With r2SCAN, we obtain for Nb$_5$W$_2$ (R-3m) a cell volume V (hexagonal axes) of 363.6 Å³ and a number of atoms in the cell of 21.

Calculations on ZrCu4Si2 (R-3m) with r2SCAN yield a cell volume V (hexagonal axes, 21 atoms) of 287.5 Å³.

Calculations on Mg$_5$ZnO$_6$ (C2/m) with PET-OMAD-S (machine-learned potential) yield a cell volume V (24 atoms) of 226.6 Å³.

With PW91, we obtain for dimanganese phosphide (P-62m) a cell volume V (Z = 3) of 105.9 Å³.

With PBEsol, we obtain for HgTe (F-43m) a cell volume V of 275.8 Å³ and a number of formula units Z of 4.

With LDA, we obtain for Ga4AlN5 (I-4) a cell volume V of 220.1 Å³ and a number of atoms in the cell of 20.

Calculations on CuIn$_2$Bi (R3m) with PBEsol yield a cell volume V (hexagonal axes, 12 atoms) of 286.9 Å³ and a volume per atom of 23.91 Å³.

Calculations on LaCu$_3$O$_6$ (P2$_1$/c) with r2SCAN yield a cell volume V (Z = 4) of 483.2 Å³.

With PBEsol, we obtain for Ca5Mg4Al (P4/mmm) a cell volume V of 289.9 Å³ and a number of formula units Z of 1.

Calculations on ScZr$_5$C$_6$ (C2/m) with r2SCAN yield a cell volume V of 312.2 Å³, a number of atoms in the cell of 24 and a volume per atom of 13.01 Å³.

Calculations on Pd$_2$Te (Pnma) with r2SCAN yield a cell volume V (12 atoms) of 228.5 Å³.

Calculations on HfTa$_4$Sb$_4$ (I4/m) with PET-MAD-S 1.6 (machine-learned potential) yield a cell volume V (Z = 2) of 386.3 Å³.

With r2SCAN+U+rVV10, we obtain for TlCo$_2$Br$_6$ (C2/c) a cell volume V of 1102 Å³ and a number of atoms in the cell of 36.

Calculations on Sc2Se3 (R-3) with r2SCAN yield a cell volume V (hexagonal axes) of 739.8 Å³ and a number of formula units Z of 6.

Calculations on Na$_3$WO$_4$Cl (P2$_1$) with r2SCAN yield a cell volume V (Z = 2) of 307.1 Å³.

Calculations on InGa$_2$N$_3$ (Imm2) with r2SCAN yield a cell volume V of 152.4 Å³ and a number of formula units Z of 2.

Calculations on AgZnTe$_2$ (I-42d) with r2SCAN yield a cell volume V (16 atoms) of 475.7 Å³ and a volume per atom of 29.73 Å³.

Calculations on GaAlN$_2$ (P3m1) with PBE yield a cell volume V of 134.4 Å³ and a number of formula units Z of 3.

With PET-MAD-S 1.6 (machine-learned potential), we obtain for alpha-molybdenum diboride a cell volume V of 26.28 Å³ and a number of formula units Z of 1.

Calculations on CeMn₂Si₂ (I4/mmm, no. 139) with PBE yield a cell volume V (10 atoms) of 161.3 Å³.

Calculations on Al6 As2 Ga1 In1 P6 (Cm, no. 8) with PBEsol yield a cell volume V of 690.4 Å³ and a number of formula units Z of 2.

With EAM (force field), we obtain for WCo$_3$PtPd$_3$ (P-4m2) a cell volume V (8 atoms) of 109.6 Å³.

With GFN1-xTB (tight binding), we obtain for In$_4$P$_3$Bi (I-42m) a cell volume V of 478.2 Å³, a number of atoms in the cell of 16 and a volume per atom of 29.89 Å³.

Calculations on Rh$_6$PdCu (C2) with PBEsol yield a cell volume V of 643.6 Å³ and a number of atoms in the cell of 48.

Calculations on MgFeO$_2$ (P4/mmm) with PET-OMat-S (machine-learned potential) yield a cell volume V (4 atoms) of 44.85 Å³.

With r2SCAN, we obtain for LaCrAs2 (R-3m) a cell volume V (hexagonal axes) of 266.8 Å³ and a number of atoms in the cell of 12.

Calculations on PbBi2F8 (C2/m) with r2SCAN yield a cell volume V of 320.1 Å³, a number of formula units Z of 2 and a volume per atom of 14.55 Å³.

Calculations on BiSbTeSe$_2$ (R3m) with r2SCAN+rVV10 yield a cell volume V (hexagonal axes, Z = 3) of 451.6 Å³.

Calculations on TaPt (P4/mmm) with r2SCAN+SOC yield a cell volume V (2 atoms) of 32.17 Å³.

Calculations on C18H14O2Se2 (P-1) with r2SCAN+D3(BJ) yield a cell volume V of 382.3 Å³ and a number of formula units Z of 1.

With PBE, we obtain for Fe$_2$CoRh (P4/mmm) a cell volume V (Z = 1) of 50.60 Å³ and a volume per atom of 12.65 Å³.

With r2SCAN+U, we obtain for Cs2VF5 (Pnma) a cell volume V (Z = 4) of 598.4 Å³.